First-principles data

We ran PET-MAD-S 1.6 (machine-learned potential) on Cd3O2Cl2 (P2_1/c) and found that its unit cell volume is 259.1 Å³ and its number of formula units Z is 2.